Calculated properties

Calculations on the CoGeTe$_{3}$ (0001) surface [R$\bar{3}$] (terminated by 3 Te, with Ge beneath) with r²SCAN+rVV10 yield a cleavage energy of 21.3 meV/Å² and a tensile surface stress averaged over directions of 0.2 N/m.